{"compound": "ZnSeO3", "space_group": "Pnma", "system": "Co_Zn, at the chemical potential limit most favorable to the defect", "method": "r2SCAN with HSE06 band edges", "energy of formation for net charge +3 with the electron chemical potential at the VBM [eV]": -0.47, "energy of formation for net charge 0 with the electron chemical potential at the VBM [eV]": 0.46, "energy of formation for net charge -1 with the electron chemical potential at the VBM [eV]": 4.26}